| Compound | Space group | System | Method | Remark | Result |
|---|---|---|---|---|---|
| O4RhSb | I41md, #109 | holes | HSE06+SOC | - | Seebeck coefficient at 900 K (doping 1e+18 per cm³) 846 μV/K; Seebeck coefficient at 900 K (doping 1e+19 per cm³) 648 μV/K; Seebeck coefficient at 900 K (doping 1e+20 per cm³) 449 μV/K; Seebeck coefficient at 900 K (doping 1e+21 per cm³) 251 μV/K |
| AsPSiZn | I212121, #24 | electrons as charge carriers | HSE06+SOC | - | Seebeck coefficient at 900 K (doping 1e+18 per cm³) -617 μV/K; Seebeck coefficient at 900 K (doping 1e+19 per cm³) -419 μV/K; Seebeck coefficient at 900 K (doping 1e+20 per cm³) -231 μV/K; Seebeck coefficient at 900 K (doping 1e+21 per cm³) -94 μV/K |
| Ba3O9Sc4 | R-3, #148 | electrons as charge carriers | HSE06+SOC | - | Seebeck coefficient at 900 K (doping 1e+18 per cm³) -784 μV/K; Seebeck coefficient at 900 K (doping 1e+19 per cm³) -585 μV/K; Seebeck coefficient at 900 K (doping 1e+20 per cm³) -387 μV/K; Seebeck coefficient at 900 K (doping 1e+21 per cm³) -187 μV/K |
| CuPbTb | P63mc, #186 | holes | r2SCAN+SOC | The undoped crystal's own electrons and holes change the coefficient by 10 μV/K or more up to 10²⁰ per cm³ at 300 K, up to 10²⁰ at 600 K and up to 10²¹ at 900 K, and the second set's often at heavier doping and lower temperature too. Those values, of which some even have their sign reversed, hang on the overlap, and on giving electrons and holes the same relaxation time. r2SCAN can close a real gap. In the DFT code and without spin-orbit coupling, HSE06 gives these bands no gap | Seebeck coefficient at 900 K (doping 1e+18 per cm³) -34 μV/K; Seebeck coefficient at 900 K (doping 1e+19 per cm³) -34 μV/K; Seebeck coefficient at 900 K (doping 1e+20 per cm³) -32 μV/K; Seebeck coefficient at 900 K (doping 1e+21 per cm³) 15 μV/K |
| F8GeZn3 | Cm, #8 | holes | HSE06+SOC | - | Seebeck coefficient at 900 K (doping 1e+18 per cm³) 769 μV/K; Seebeck coefficient at 900 K (doping 1e+19 per cm³) 570 μV/K; Seebeck coefficient at 900 K (doping 1e+20 per cm³) 372 μV/K; Seebeck coefficient at 900 K (doping 1e+21 per cm³) 170 μV/K |
| TlBa2SbO6 | Fm-3m | electrons | r2SCAN+SOC | The undoped crystal's own electrons and holes change the coefficient by 10 μV/K or more up to 10¹⁹ per cm³ at 600 K and up to 10¹⁹ at 900 K, and the second set's often at heavier doping and lower temperature too. Those values hang on the gap, and on giving electrons and holes the same relaxation time. r2SCAN usually makes a gap too narrow. HSE06 gives these bands a gap of 1.10 eV | Seebeck coefficient at 900 K (doping 1e+18 per cm³) -105 μV/K; Seebeck coefficient at 900 K (doping 1e+19 per cm³) -108 μV/K; Seebeck coefficient at 900 K (doping 1e+20 per cm³) -66 μV/K |
| S8TiZr3 | R-3m, #166 | electrons as charge carriers | HSE06+SOC | - | Seebeck coefficient at 900 K (doping 1e+18 per cm³) -685 μV/K; Seebeck coefficient at 900 K (doping 1e+19 per cm³) -496 μV/K; Seebeck coefficient at 900 K (doping 1e+20 per cm³) -306 μV/K; Seebeck coefficient at 900 K (doping 1e+21 per cm³) -140 μV/K |
| Se4SnTe | P2/m, #10 | holes | r2SCAN+SOC | The undoped crystal's own electrons and holes change the coefficient by 10 μV/K or more up to 10²⁰ per cm³ at 300 K, up to 10²⁰ at 600 K and up to 10²¹ at 900 K, and the second set's often at heavier doping and lower temperature too. Those values hang on the overlap, and on giving electrons and holes the same relaxation time. r2SCAN can close a real gap. HSE06 gives these bands a gap of 0.22 eV | Seebeck coefficient at 900 K (doping 1e+18 per cm³) 39 μV/K; Seebeck coefficient at 900 K (doping 1e+19 per cm³) 47 μV/K; Seebeck coefficient at 900 K (doping 1e+20 per cm³) 109 μV/K; Seebeck coefficient at 900 K (doping 1e+21 per cm³) 138 μV/K |
| bismuth platinate pyrochlore | - | holes | HSE06+SOC | - | Seebeck coefficient at 900 K (doping 1e+18 per cm³) 679 μV/K; Seebeck coefficient at 900 K (doping 1e+19 per cm³) 481 μV/K; Seebeck coefficient at 900 K (doping 1e+20 per cm³) 287 μV/K; Seebeck coefficient at 900 K (doping 1e+21 per cm³) 123 μV/K |
| BiN2F3 | P21/m | holes | r2SCAN+SOC | - | Seebeck coefficient at 900 K (doping 1e+18 per cm³) 802 μV/K; Seebeck coefficient at 900 K (doping 1e+19 per cm³) 604 μV/K; Seebeck coefficient at 900 K (doping 1e+20 per cm³) 406 μV/K; Seebeck coefficient at 900 K (doping 1e+21 per cm³) 207 μV/K |
| Ba3O5SSc2 | P4/mmm, #123 | holes | HSE06+SOC | - | Seebeck coefficient at 900 K (doping 1e+18 per cm³) 737 μV/K; Seebeck coefficient at 900 K (doping 1e+19 per cm³) 539 μV/K; Seebeck coefficient at 900 K (doping 1e+20 per cm³) 343 μV/K; Seebeck coefficient at 900 K (doping 1e+21 per cm³) 160 μV/K |
| AgPRb2S4 | P-1, #2 | electrons as charge carriers | r2SCAN+SOC | - | Seebeck coefficient at 900 K (doping 1e+18 per cm³) -710 μV/K; Seebeck coefficient at 900 K (doping 1e+19 per cm³) -511 μV/K; Seebeck coefficient at 900 K (doping 1e+20 per cm³) -314 μV/K; Seebeck coefficient at 900 K (doping 1e+21 per cm³) -126 μV/K |
| Se5SnSr4 | I4, #79 | holes | r2SCAN+SOC | - | Seebeck coefficient at 900 K (doping 1e+18 per cm³) 676 μV/K; Seebeck coefficient at 900 K (doping 1e+19 per cm³) 478 μV/K; Seebeck coefficient at 900 K (doping 1e+20 per cm³) 278 μV/K; Seebeck coefficient at 900 K (doping 1e+21 per cm³) 63 μV/K |
| As4CdGe2Mg | I-4, #82 | holes | HSE06+SOC | - | Seebeck coefficient at 900 K (doping 1e+18 per cm³) 630 μV/K; Seebeck coefficient at 900 K (doping 1e+19 per cm³) 435 μV/K; Seebeck coefficient at 900 K (doping 1e+20 per cm³) 254 μV/K; Seebeck coefficient at 900 K (doping 1e+21 per cm³) 112 μV/K |
| FePdSb2Zr2 | I-42d, #122 | holes | r2SCAN+SOC | The undoped crystal's own electrons and holes change the coefficient by 10 μV/K or more up to 10¹⁸ per cm³ at 600 K and up to 10¹⁹ at 900 K, and the second set's often at heavier doping and lower temperature too. Those values, of which some even have their sign reversed, hang on the gap, and on giving electrons and holes the same relaxation time. HSE06 gives these bands a gap of 1.12 eV | Seebeck coefficient at 900 K (doping 1e+18 per cm³) -1 μV/K; Seebeck coefficient at 900 K (doping 1e+19 per cm³) 483 μV/K; Seebeck coefficient at 900 K (doping 1e+20 per cm³) 435 μV/K; Seebeck coefficient at 900 K (doping 1e+21 per cm³) 241 μV/K |
| SrInF5 | C2/c | holes | r2SCAN+SOC | The holes are so heavy that they may hop rather than move in bands, which the calculation assumes | Seebeck coefficient at 900 K (doping 1e+18 per cm³) 910 μV/K; Seebeck coefficient at 900 K (doping 1e+19 per cm³) 712 μV/K; Seebeck coefficient at 900 K (doping 1e+20 per cm³) 514 μV/K; Seebeck coefficient at 900 K (doping 1e+21 per cm³) 316 μV/K |
| GeHg2P4Si | I-4, #82 | electrons as charge carriers | HSE06+SOC | - | Seebeck coefficient at 900 K (doping 1e+18 per cm³) -514 μV/K; Seebeck coefficient at 900 K (doping 1e+19 per cm³) -326 μV/K; Seebeck coefficient at 900 K (doping 1e+20 per cm³) -172 μV/K |
| monoclinic dicopper tin trisulfide | - | electrons as charge carriers | r2SCAN+SOC | The undoped crystal's own electrons and holes change the coefficient by 10 μV/K or more up to 10¹⁸ per cm³ at 300 K, up to 10¹⁹ at 600 K and up to 10²⁰ at 900 K, and the second set's often at heavier doping and lower temperature too. Those values hang on the gap, and on giving electrons and holes the same relaxation time. r2SCAN usually makes a gap too narrow. HSE06 gives these bands a gap of 0.57 eV | Seebeck coefficient at 900 K (doping 1e+18 per cm³) -24 μV/K; Seebeck coefficient at 900 K (doping 1e+19 per cm³) -39 μV/K; Seebeck coefficient at 900 K (doping 1e+20 per cm³) -120 μV/K |
| PN2H (phospham) | P212121, #19 | electrons as charge carriers | HSE06+SOC | - | Seebeck coefficient at 900 K (doping 1e+18 per cm³) -705 μV/K; Seebeck coefficient at 900 K (doping 1e+19 per cm³) -507 μV/K; Seebeck coefficient at 900 K (doping 1e+20 per cm³) -313 μV/K; Seebeck coefficient at 900 K (doping 1e+21 per cm³) -136 μV/K |
| AgSe3Te | C2/m, #12 | holes | HSE06+SOC | - | Seebeck coefficient at 900 K (doping 1e+18 per cm³) -89 μV/K; Seebeck coefficient at 900 K (doping 1e+19 per cm³) -58 μV/K; Seebeck coefficient at 900 K (doping 1e+20 per cm³) 150 μV/K; Seebeck coefficient at 900 K (doping 1e+21 per cm³) 55 μV/K |
| Cu4Sn2Sr | I4/mcm, #140 | electrons as charge carriers | r2SCAN+SOC | The undoped crystal's own electrons and holes change the coefficient by 10 μV/K or more up to 10²¹ per cm³ at 300 K, up to 10²¹ at 600 K and up to 10²¹ at 900 K, and the second set's often at heavier doping and lower temperature too. Those values, of which some even have their sign reversed, hang on the overlap, and on giving electrons and holes the same relaxation time. r2SCAN can close a real gap | Seebeck coefficient at 900 K (doping 1e+18 per cm³) -4 μV/K; Seebeck coefficient at 900 K (doping 1e+19 per cm³) -4 μV/K; Seebeck coefficient at 900 K (doping 1e+20 per cm³) -3 μV/K; Seebeck coefficient at 900 K (doping 1e+21 per cm³) 0 μV/K |
| PrRbS2 | R-3m, #166 | holes | HSE06 | - | Seebeck coefficient at 900 K (doping 1e+18 per cm³) 766 μV/K; Seebeck coefficient at 900 K (doping 1e+19 per cm³) 568 μV/K; Seebeck coefficient at 900 K (doping 1e+20 per cm³) 372 μV/K; Seebeck coefficient at 900 K (doping 1e+21 per cm³) 200 μV/K |
| α-LiFeO2-type lithium indium oxide | - | electrons as charge carriers | r2SCAN+SOC | - | Seebeck coefficient at 900 K (doping 1e+18 per cm³) -486 μV/K; Seebeck coefficient at 900 K (doping 1e+19 per cm³) -290 μV/K; Seebeck coefficient at 900 K (doping 1e+20 per cm³) -120 μV/K |
| ZnC2O4 (zinc oxalate) | P21/c, #14 | electrons as charge carriers | HSE06+SOC | - | Seebeck coefficient at 900 K (doping 1e+18 per cm³) -842 μV/K; Seebeck coefficient at 900 K (doping 1e+19 per cm³) -644 μV/K; Seebeck coefficient at 900 K (doping 1e+20 per cm³) -446 μV/K; Seebeck coefficient at 900 K (doping 1e+21 per cm³) -247 μV/K |
| F8In2Mg3 | C2/m, #12 | electrons as charge carriers | r2SCAN+SOC | - | Seebeck coefficient at 900 K (doping 1e+18 per cm³) -718 μV/K; Seebeck coefficient at 900 K (doping 1e+19 per cm³) -520 μV/K; Seebeck coefficient at 900 K (doping 1e+20 per cm³) -323 μV/K; Seebeck coefficient at 900 K (doping 1e+21 per cm³) -134 μV/K |
| Ca2CrN3 | P-1, #2 | holes | r2SCAN+SOC | The undoped crystal's own electrons and holes change the coefficient by 10 μV/K or more up to 10¹⁹ per cm³ at 900 K, and the second set's often at heavier doping and lower temperature too. Those values, of which some even have their sign reversed, hang on the gap, and on giving electrons and holes the same relaxation time. r2SCAN usually makes a gap too narrow. HSE06 gives these bands a gap of 2.04 eV | Seebeck coefficient at 900 K (doping 1e+18 per cm³) -161 μV/K; Seebeck coefficient at 900 K (doping 1e+19 per cm³) 482 μV/K; Seebeck coefficient at 900 K (doping 1e+20 per cm³) 390 μV/K; Seebeck coefficient at 900 K (doping 1e+21 per cm³) 189 μV/K |
| AgAl3As2Te2 | P-4m2, #115 | electrons as charge carriers | HSE06+SOC | - | Seebeck coefficient at 900 K (doping 1e+18 per cm³) -574 μV/K; Seebeck coefficient at 900 K (doping 1e+19 per cm³) -377 μV/K; Seebeck coefficient at 900 K (doping 1e+20 per cm³) -198 μV/K; Seebeck coefficient at 900 K (doping 1e+21 per cm³) -112 μV/K |
| Na2CN2 (disodium cyanamide) | C2/m, #12 | electrons as charge carriers | r2SCAN+SOC | - | Seebeck coefficient at 900 K (doping 1e+18 per cm³) -590 μV/K; Seebeck coefficient at 900 K (doping 1e+19 per cm³) -392 μV/K; Seebeck coefficient at 900 K (doping 1e+20 per cm³) -203 μV/K; Seebeck coefficient at 900 K (doping 1e+21 per cm³) -63 μV/K |
| AsCa3P | P21/c, #14 | electrons as charge carriers | r2SCAN+SOC | The undoped crystal's own electrons and holes change the coefficient by 10 μV/K or more up to 10¹⁸ per cm³ at 900 K, and the second set's often at heavier doping and lower temperature too. Those values hang on the gap, and on giving electrons and holes the same relaxation time. r2SCAN usually makes a gap too narrow. HSE06 gives these bands a gap of 1.48 eV | Seebeck coefficient at 900 K (doping 1e+18 per cm³) -693 μV/K; Seebeck coefficient at 900 K (doping 1e+19 per cm³) -550 μV/K; Seebeck coefficient at 900 K (doping 1e+20 per cm³) -354 μV/K; Seebeck coefficient at 900 K (doping 1e+21 per cm³) -163 μV/K |
| hexagonal barium titanium sulfide | P63/mmc, #194 | holes | r2SCAN+SOC | The undoped crystal's own electrons and holes change the coefficient by 10 μV/K or more up to 10²⁰ per cm³ at 300 K, up to 10²⁰ at 600 K and up to 10²¹ at 900 K, and the second set's often at heavier doping and lower temperature too. Those values, of which some even have their sign reversed, hang on the overlap, and on giving electrons and holes the same relaxation time. r2SCAN can close a real gap. HSE06 gives these bands a gap of 0.17 eV | Seebeck coefficient at 900 K (doping 1e+18 per cm³) -1 μV/K; Seebeck coefficient at 900 K (doping 1e+19 per cm³) 2 μV/K; Seebeck coefficient at 900 K (doping 1e+20 per cm³) 40 μV/K; Seebeck coefficient at 900 K (doping 1e+21 per cm³) 157 μV/K |
| Ba5Sb4 | Cmce, #64 | electrons as charge carriers | HSE06+SOC | - | Seebeck coefficient at 900 K (doping 1e+18 per cm³) 63 μV/K; Seebeck coefficient at 900 K (doping 1e+19 per cm³) -294 μV/K; Seebeck coefficient at 900 K (doping 1e+20 per cm³) -365 μV/K; Seebeck coefficient at 900 K (doping 1e+21 per cm³) -166 μV/K |
| weberite-type Ag2O7Te2 | - | electrons as charge carriers | HSE06+SOC | - | Seebeck coefficient at 900 K (doping 1e+18 per cm³) -346 μV/K; Seebeck coefficient at 900 K (doping 1e+19 per cm³) -319 μV/K; Seebeck coefficient at 900 K (doping 1e+20 per cm³) -162 μV/K |